DFT results

Compound & Space group & System & Theory & Mean nearest neighbour distances (Pb–S) [Å] & Mean nearest neighbour distances (Cd–S) [Å] \\
\hline
Pb$_{x}$Cd$_{1-x}$S (x = 0.622) & Fm$\bar{3}$m, No. 225 & random mixed crystal & r2SCAN+rVV10 & 2.95 & 2.78 \\